HSE06 run on Ba5Bi2OTe (P4/mmm) finished: computed direct gap Eg,dir = 0.977 eV
r2SCAN run on ordered YNi2Ge0.5Si1.5 (P-4m2, #115) finished: reflectance (λ = 450 nm) = 41 %, reflectance (λ = 550 nm) = 42 %, reflectance (λ = 633 nm) = 53 %, reflectance (λ = 650 nm) = 54 %
r2SCAN+rVV10 run on amorphous Ge25Se70S5 (remark: a learned potential made the glass) finished: gravimetric density = 3.960 g/cm³, modulus of elasticity = 11.950 GPa, average CN = 2.507, mean bond length = 2.364 Å, formation energy = -0.149 eV atom⁻¹
r2SCAN+rVV10 run on KAu2SbS4 (I222, #23) finished: principal EFG component Vzz at the K site = -0.94 ×10²¹ V/m², EFG asymmetry parameter η at the K site = 0.82, magnitude of e²qQ/h at the K site = 1.38 MHz, highest nuclear quadrupole resonance frequency of potassium = 0.761 MHz, principal EFG component Vzz at the Sb site = 1.29 ×10²¹ V/m², EFG asymmetry parameter η at the Sb site = 0.80
r2SCAN run on HfOsP (P-62m) finished: real part of the dielectric function at 633 nm = 11, Im(ε) at 633 nm = 16
r2SCAN with HSE06 band edges run on monoclinic silver carbonate, Er at the Ag position, host decomposition products as atomic reservoirs (remark: further charges may be stable) finished: midgap formation energy = 3.27 eV
r2SCAN+rVV10 run on copper mercury aluminum selenide (CuHg2AlSe4) (I-4, #82) finished: mean Bader basin volume V_Bader of Cu = 15.2 Å^3, mean Bader basin volume V_Bader of Hg = 26.2 Å^3, mean Bader basin volume V_Bader of Al = 6.5 Å^3, mean Bader basin volume V_Bader of Se = 31.1 Å^3
r2SCAN+rVV10 run on yttrium platinum telluride (Y3PtTe) (P2_1/m, #11) finished: density of states at the Fermi energy including spin-orbit interaction = 0.60 per eV per atom